Computed values

Calculations on Ba2Zn2P3 (C2/m, #12) with r2SCAN+rVV10 yield an electron mass (along b) of 0.22 m_e, an electron mass (at 19° from c) of 1.1 m_e and an electron mass (at 19° from the normal to the bc plane) of 1.3 m_e.